Task: estimate the vdW-DF-C09 result for Ni1 Pt1 Si1 (P3m1, trigonal).
Answer: unit cell volume (6 atoms) 79.77 Å³